PBEsol run on SnZrSr2O6 in P4/m finished: cell volume V = 135.5 Å³, number of formula units Z = 1
r²SCAN+rVV10 run on PdCaCl6 in P-31c finished: volume of the conventional unit cell (Z = 2) = 412.5 Å³, volume per atom = 25.78 Å³
r2SCAN run on r-BN in R3m finished: unit cell volume (hexagonal axes) = 55.74 Å³, number of formula units Z = 3
HSE06 run on AgPt2Ti in I4/mmm finished: cell volume V = 122.8 Å³, number of formula units Z = 2, volume per atom = 15.35 Å³
PBEsol run on Pt6Y2Si in R-3m finished: cell volume V (hexagonal axes) = 465.7 Å³, number of atoms in the cell = 27
PET-OMAD-S (machine-learned potential) run on Sn5STe4 in I4/mmm finished: unit-cell volume = 591.1 Å³, number of atoms in the cell = 20
HSE06 run on HfTi3Ta4Cr4 in P2/m finished: unit cell volume (12 atoms) = 187.8 Å³
PBEsol run on siegenite (Ni2CoS4) finished: conventional cell volume (56 atoms) = 789.0 Å³
PET-MAD-S 1.6 (machine-learned potential) run on B3Al2P4As in R3m finished: cell volume V (hexagonal axes) = 457.9 Å³, number of atoms in the cell = 30
PBEsol run on Ti4SiCN2 in Pmm2 finished: volume of the conventional unit cell = 101.4 Å³, number of atoms in the cell = 8
PBEsol run on epsilon-FeSi-type NiSi finished: unit-cell volume = 89.29 Å³, number of atoms in the cell = 8
PET-MAD-S 1.6 (machine-learned potential) run on NaCl-type BaTe finished: conventional cell volume (8 atoms) = 349.4 Å³
MS-PBEl run on MgScV2N in P4/mmm finished: conventional cell volume (Z = 1) = 72.53 Å³
r2SCAN run on Sc2IrCrO8 in Cmmm finished: unit cell volume (Z = 2) = 268.5 Å³, volume per atom = 11.19 Å³
r2SCAN run on NiCrW in Imma finished: unit cell volume = 148.6 Å³, number of formula units Z = 4
HSE06 run on Mo2TaTi in Pmmm finished: unit cell volume (Z = 1) = 64.51 Å³
r²SCAN+rVV10 run on Cu7Co in Fmmm finished: conventional cell volume (32 atoms) = 363.0 Å³
PBEsol run on TiCrLiO4 in Imma finished: volume of the conventional unit cell = 280.7 Å³, number of atoms in the cell = 28, volume per atom = 10.03 Å³
PET-OMat-S+D3(BJ) (machine-learned potential) run on Ba4SnGeBi4 in Cm finished: unit cell volume = 752.4 Å³, number of atoms in the cell = 20
rev-vdW-DF2 run on ArXe35 in P-6m2 finished: volume of the unit cell = 2144 Å³, number of formula units Z = 1, volume per atom = 59.56 Å³
r2SCAN run on AgLuS2 in R-3m finished: unit cell volume (hexagonal axes, 12 atoms) = 249.2 Å³, volume per atom = 20.77 Å³
r2SCAN run on Ag3Au2 in R-3m finished: cell volume V (hexagonal axes, Z = 3) = 260.5 Å³
vdW-DF3-opt1 run on MgCN2 in R-3m finished: conventional cell volume (hexagonal axes, 12 atoms) = 129.6 Å³
LDA run on paradamite (HZn2AsO5) finished: cell volume = 198.0 Å³, number of atoms in the cell = 18
PET-OMAD-S (machine-learned potential) run on In5BN6 in Cm finished: conventional cell volume = 330.3 Å³, number of formula units Z = 2
PET-MAD-S 1.6 (machine-learned potential) run on In2S2Se in I41md finished: conventional cell volume = 619.1 Å³, number of formula units Z = 4, volume per atom = 30.96 Å³
r2SCAN run on SnGeSi8 in R3m finished: volume of the conventional unit cell (hexagonal axes) = 650.9 Å³, number of formula units Z = 3
r²SCAN+U run on Ti3Fe7O15 in P-1 finished: volume of the conventional unit cell = 521.5 Å³, number of atoms in the cell = 50, volume per atom = 10.43 Å³
r²SCAN+rVV10 run on CsCl-type LiAu in Pm-3m finished: volume of the conventional unit cell = 29.27 Å³, number of atoms in the cell = 2, volume per atom = 14.63 Å³
PET-OMat-S (machine-learned potential) run on Zn2Gd in Fd-3m finished: cell volume = 471.0 Å³, number of formula units Z = 8
MACE-MPA-0 (machine-learned potential) run on Li6Se2ClI in P4/mmm finished: unit cell volume = 229.9 Å³, number of atoms in the cell = 10
PBE run on PbSnS2 in P4/mmm finished: volume of the unit cell (4 atoms) = 106.2 Å³